{"compound": "sulvanite-type Cu3S4Ta", "space_group": "P-43m", "system": "F dopant on a S site", "method": "r²SCAN with HSE06 band edges", "zero-phonon line for hole capture in charge state 0 [eV]": 2.01, "lattice relaxation energy for hole capture by the 0 charge state [eV]": 0.50, "⟨ħω⟩ (h⁺ capture, initial q = 0) [meV]": 25, "lower bound to the Huang-Rhys S factor for hole capture at a centre in charge state 0": 20.3, "ΔE_b (classical, nonradiative hole capture, q = 0) [eV]": 1.14, "PL peak position for radiative hole capture by the 0 charge state [eV]": 1.51}
{"compound": "Cu4PdPt4", "space_group": "I4/mmm", "method": "r²SCAN", "remark": "metallic, and in good metals electrons carry most of the heat", "Pugh's ratio B/G": 3.22, "speed of longitudinal sound waves [km/s]": 4.41, "v_t [km/s]": 2.07, "v_m [km/s]": 2.33, "Θ_D [K]": 289, "κ_min [W m-1 K-1]": 0.83}
{"compound": "NO2Zr5", "space_group": "C2/c", "method": "r²SCAN+rVV10", "calculated E_g [eV]": 0.00}
{"compound": "NbFeIrNi", "space_group": "P2/m", "method": "GGA-PBEsol", "electronic DOS in a window of about ±0.4 eV centered on the Fermi energy [states/eV per atom]": 0.662, "spin polarisation in the vicinity of the Fermi level [%]": -34.87, "highest Gamma-point phonon wavenumber of the calculated cell [cm⁻¹]": 262.4, "max. atomic spin moment m_s [μB]": 1.742}
{"compound": "CaCu4In", "space_group": "F-43m", "method": "r²SCAN, from the Fermi surface", "mean plasma energy ħω_p [eV]": 5.19}
{"compound": "Hf(S1−xTex)2 (x = 0.7595)", "space_group": "P-3m1", "system": "randomly mixed alloy", "method": "HSE", "band gap from the valence band maximum to the conduction band edge at M [eV]": 0.51, "energy gap E_g from the VBM to the CB valley at k ≈ (0, 0.29, 0.26) [eV]": 0.65}
{"compound": "BaBeCl4", "space_group": "P21/m", "method": "r²SCAN+rVV10", "average electron effective mass [m_0]": 2.00}
{"compound": "KNa2O5Pu", "space_group": "Immm", "method": "r²SCAN", "ΔE_hull [meV/atom]": 23, "atomization energy per atom [eV per atom]": 4.52, "ρ [g/cm³]": 4.94, "formation energy with SOC [eV per atom]": -2.310}
{"compound": "stannite Ag2CdGeSe4", "space_group": "I-42m", "system": "Al dopant on a Ge site", "method": "r²SCAN+rVV10 with HSE06 band edges", "E(0/1−) - E_VBM [eV]": 0.05, "E_CBM - E(0/1−) [eV]": 0.82}
{"compound": "LaScSe3", "space_group": "Pnma", "method": "r²SCAN+rVV10", "√⟨u_a²⟩ of Se at 298 K [Å]": 0.092, "rms displacement of Se along the b axis at 298 K [Å]": 0.086, "Se c-axis RMS displacement at 298 K [Å]": 0.089}
{"compound": "Be(0001)/cubic CdS(110) interface", "method": "r²SCAN+rVV10", "minimum distance across the interface d_min [Å]": 2.07, "interface dipole Δ [eV]": 1.08}
{"compound": "BCePt3", "space_group": "P4mm", "method": "r²SCAN", "number of 2p electrons per boron atom in filled states": 2.5, "barycentre of the filled part of the B 2p band referenced to the Fermi energy [eV]": -4.77}
{"compound": "SrPd2Si2", "space_group": "P4/nmm", "method": "r²SCAN", "formation enthalpy [eV per atom]": -0.73}
{"compound": "double perovskite La2NaO6Ru", "system": "Sr dopant on a La site, on 1 of 8 sublattice sites", "method": "GGA-PBEsol", "remark": "not the ground state", "net spin magnetisation per cell [μB]": 11, "max. atomic spin moment m_s [μB]": 1.483}
{"compound": "Y3Ti/amorphous HfO2 stack", "method": "r²SCAN", "remark": "a learned potential made the glass", "work function Φ of the detached electrode [eV]": 3.02}
{"compound": "B2CoY", "space_group": "Pnma", "method": "HSE", "ion-clamped dielectric constant": 25.6, "refractive index (RI)": 5.06, "double refraction": 0.536, "sub-gap reflectivity R": 0.449, "electronic contribution to the polarizability [Å³ per formula unit]": 9.77}
{"compound": "AsS5F", "space_group": "P1", "method": "r²SCAN+rVV10 shifted to the HSE06 gap", "refractive index n for 589 nm light polarised almost normal to the a–b plane": 2.26, "refractive index at 589 nm in a direction 47° from the b axis": 2.58, "589 nm refractive index along an indicatrix axis inclined at 36° to a": 2.75}
{"compound": "SiTeZr", "space_group": "P4/nmm", "method": "r²SCAN+rVV10", "principal component of the electric field gradient at the tellurium site [×10²¹ V/m²]": -1.20, "EFG asymmetry (Te)": 0.00}
{"compound": "Ca3N", "space_group": "P63/mcm", "method": "r²SCAN+rVV10", "unscreened Drude plasma energy [eV]": 3.34, "smallest principal value of unscreened ħω_p [eV]": 2.79, "lowest volume plasmon energy E_p [eV]": 2.12, "width Δ(ħω) of the transparency band above the plasmon [eV]": 0.11, "LSPR quality factor −ε′/ε″ (λ = 633 nm)": 1.8, "solar absorptivity of the opaque material [%]": 46}
{"compound": "PbSe(111) on a MgTe(10-10) substrate", "method": "r²SCAN+rVV10 with HSE06 band edges", "valence band offset of PbSe with respect to MgTe [eV]": 1.04, "conduction band offset of PbSe with respect to MgTe [eV]": -1.76}
{"compound": "Co2PtNi", "space_group": "P4/mmm", "method": "PBEsol+DMFT", "largest local d moment surviving at long times in the paramagnet [μB]": 1.197, "maximum instantaneous local moment of a d shell [μB]": 1.749, "effective mass enhancement": 2.885}
{"compound": "Ge2NbW2Zr", "space_group": "P4mm", "system": "with the lattice vectors of ZrNbV2Ge2", "method": "GGA-PBEsol", "c-axis resistivity scaling figure of merit (ρ_0λ) [10⁻¹⁶ Ω m²]": 18.99}
{"compound": "Sr2NF", "space_group": "Fd-3m", "system": "holes", "method": "r²SCAN + spin-orbit coupling", "remark": "The holes are so heavy that they may hop rather than move in bands, which the calculation assumes", "600 K Seebeck coefficient when doped to 1e+18 carriers per cubic centimeter [μV K⁻¹]": 914, "600 K Seebeck coefficient when doped to 1e+19 carriers per cubic centimeter [μV K⁻¹]": 715, "600 K Seebeck coefficient when doped to 1e+20 carriers per cubic centimeter [μV K⁻¹]": 517, "600 K Seebeck coefficient when doped to 1e+21 carriers per cubic centimeter [μV K⁻¹]": 322}
{"compound": "CuMg14AlO16", "space_group": "P4/mmm", "method": "r²SCAN", "shear modulus μ [GPa]": 121, "E [GPa]": 292, "Poisson's coefficient ν": 0.21, "ρ [g/cm³]": 3.83, "K [GPa]": 167, "universal anisotropic index": 0.21}